Computed values

Compound, Symmetry, Method, Im ε_inter at ħω = 3 eV, Im ε_inter at ħω = 5 eV
MnCoNiAl, F-43m, r2SCAN, 10, 7.0